Ga4AlP2Bi3 in R3m; DFT-LDA; volume of the unit cell (hexagonal axes): 779.0 Å³; number of formula units Z: 3
trigonal cadmium mercury zinc sulfide CdHg₂ZnS₄ in P3m1, #156; HSE06 hybrid DFT; volume of the unit cell: 194.5 Å³; number of formula units Z: 1; volume per atom: 24.32 Å³
monoclinic Li₂CdGeO₄ in C2/m, #12; PBEsol+D3(BJ); unit cell volume: 158.4 Å³; number of formula units Z: 2
orthorhombic ruthenium telluride RuTe₅ in Cmmm, #65; DFT (PBEsol); conventional cell volume: 327.4 Å³; number of formula units Z: 2
tetragonal Cs₂GeCl₃Br in I4mm, #107; r2SCAN meta-GGA; cell volume V: 494.4 Å³; number of atoms in the cell: 14
Ag5Zn4In in P4/mmm; r2SCAN meta-GGA; cell volume (Z = 1): 164.1 Å³; volume per atom: 16.41 Å³
In3Ga2Te5 in I4/mmm; PET-MAD-S 1.6 (machine-learned potential); cell volume: 566.5 Å³; number of atoms in the cell: 20
LiAlSe2 in P-3m1; DFT (PBEsol); unit-cell volume: 73.45 Å³; number of atoms in the cell: 4
orthorhombic rubidium uranium fluoride Rb₅UF₉ in Cmc2₁, #36; r2SCAN+U; conventional cell volume: 1179 Å³; number of formula units Z: 4
rhombohedral scandium indium sulfide ScInS₃ in R3c, #161; r2SCAN+rVV10; unit-cell volume (hexagonal axes): 647.4 Å³; number of formula units Z: 6
delafossite CuScO₂ in R-3m, #166; r2SCAN meta-GGA; unit cell volume (hexagonal axes): 152.5 Å³; number of atoms in the cell: 12
monoclinic magnesium manganese chloride MgMn₂Cl₆ in C2/m, #12; r2SCAN+rVV10; cell volume (Z = 2): 402.7 Å³
hexagonal intermetallic K₂Ag in P6/mmm, #191; DFT (PBE); volume of the unit cell (3 atoms): 119.9 Å³; volume per atom: 39.95 Å³
orthorhombic tantalum oxide Ta₂O₅ in Pmmn, #59; DFT (PBEsol); unit-cell volume (Z = 2): 193.5 Å³
monoclinic CuAgHgSnSe₂Te₂ in C2, #5; SOGGA; volume of the unit cell (Z = 2): 447.7 Å³
tetragonal intermetallic PtPb₃Bi in P4₂/mnm, #136; r2SCAN+rVV10; cell volume: 540.8 Å³; number of formula units Z: 4